Computed values

At the r²SCAN+U level, Rb2AgFeF6 (Fm-3m) shows a separation between the lowest conduction band and the next one of the same spin of 0.00 eV, a hole effective mass of 1.7 mₑ, a density of states effective mass of holes of 3.0 mₑ, an effective density of states in the valence band at 300 K of 1.3e+20 cm^-3 and a splitting between the top valence band and the next same-spin band of 0.23 eV.